Simulation summary

| Formula | Space group | Case | Functional | Result |
|---|---|---|---|---|
| MnVF6 | R-3 | - | PBE | crystal density 3.17 g/cm³ |
| EuPb<sub>3</sub> | Pm-3m | - | r2SCAN+rVV10 | crystal density 10.98 g/cm³; energy relative to the most stable decomposition products -100 meV atom⁻¹; cohesive energy E<sub>c</sub> 3.44 eV/atom; N(E<sub>F</sub>) 0.26 per eV per atom |
| LiTaN<sub>2</sub> | I4<sub>1</sub>/amd | no spin | r2SCAN | crystal density 8.92 g/cm³; cohesive energy E<sub>c</sub> 6.05 eV/atom |
| SrInAsO | P3m1 | - | r2SCAN | crystal density 5.24 g/cm³; cohesive energy E<sub>c</sub> 4.13 eV/atom |